First-principles data

## Ti1.5V0.5GeC (P63/mmc), random alloy
r²SCAN results
mean nearest neighbour distances (Ti–C): 2.12 Å
mean nearest neighbour distances (V–C): 2.05 Å

## InSb₀.₀₂₃N₀.₉₇₇ (P6₃mc), statistically disordered mixed crystal
r²SCAN results
mean nearest neighbour distances (In–N): 2.17 Å
mean nearest neighbour distances (In–Sb): 2.64 Å

## Cu₂ZnSn₀.₅Ge₀.₅S₄ (I4̄), statistically disordered mixed crystal
r²SCAN results
mean nearest neighbour distances (Sn–S): 2.43 Å
mean nearest neighbour distances (Ge–S): 2.26 Å

## Mg₀.₃₇₅Zn₀.₆₂₅GeO₃ (R3̄), statistically disordered mixed crystal
r²SCAN results
mean nearest neighbour distances (Zn–O): 2.14 Å
mean nearest neighbour distances (Mg–O): 2.11 Å

## Cu₀.₅Ag₀.₅AlO₂ (R3̄m), statistically disordered mixed crystal
r²SCAN results
mean nearest neighbour distances (Ag–O): 2.06 Å
mean nearest neighbour distances (Cu–O): 1.91 Å

## Gd2Ti0.5Ru1.5O7 (Fd-3m), random alloy
r²SCAN results
mean nearest neighbour distances (Ti–O): 1.97 Å
mean nearest neighbour distances (Ru–O): 2.00 Å

## Cd₀.₀₆₇Ge₀.₉₃₃Te (R3m), statistically disordered mixed crystal
r²SCAN+rVV10 results
remark: The semilocal gap was 0.08 eV narrower at other k-points than at the end members' valleys, so the gap is too wide by about that
mean nearest neighbour distances (Ge–Te): 3.02 Å
mean nearest neighbour distances (Cd–Te): 3.05 Å

## WSe₁.₂₆₇Te₀.₇₃₃ (P6₃/mmc), statistically disordered mixed crystal
r²SCAN+rVV10 results
mean nearest neighbour distances (W–Te): 2.71 Å
mean nearest neighbour distances (W–Se): 2.54 Å

## B0.967Ru0.033As (F-43m), random alloy
r²SCAN results
mean nearest neighbour distances (B–As): 2.08 Å
mean nearest neighbour distances (Ru–As): 2.30 Å

## Mg₀.₃₇₅Zn₀.₆₂₅GeAs₂ (I4̄2d), statistically disordered mixed crystal
r²SCAN results
mean nearest neighbour distances (Zn–As): 2.47 Å
mean nearest neighbour distances (Mg–As): 2.58 Å

## In₃.₅Ga₃.₅Te₁₀ (R32), statistically disordered mixed crystal
r²SCAN+rVV10 results
mean nearest neighbour distances (In–Ga): 2.63 Å
mean nearest neighbour distances (In–Te): 2.82 Å
mean nearest neighbour distances (Ga–Te): 2.65 Å

## Pb₀.₀₅₆Cd₀.₉₄₄Se (P6₃mc), statistically disordered mixed crystal
r²SCAN+rVV10 results
mean nearest neighbour distances (Cd–Se): 2.65 Å
mean nearest neighbour distances (Pb–Se): 2.91 Å

## Ti₀.₂₅Cd₀.₇₅S (P6₃mc), statistically disordered mixed crystal
r²SCAN+rVV10 results
mean nearest neighbour distances (Cd–S): 2.54 Å
mean nearest neighbour distances (Ti–S): 2.46 Å

## Sn₀.₀₅Zr₀.₉₅O₂ (P2₁/c), statistically disordered mixed crystal
r²SCAN results
mean nearest neighbour distances (Zr–O): 2.16 Å
mean nearest neighbour distances (Sn–O): 2.15 Å

## Al₀.₈₉₂In₀.₁₀₈P (F4̄3m), statistically disordered mixed crystal
r²SCAN+rVV10 results
mean nearest neighbour distances (In–P): 2.52 Å
mean nearest neighbour distances (Al–P): 2.37 Å

## Nb₃Te₀.₇₅Sn₀.₂₅ (Pm3̄n), statistically disordered mixed crystal
r²SCAN results
mean nearest neighbour distances (Nb–Te): 2.95 Å
mean nearest neighbour distances (Nb–Sn): 2.95 Å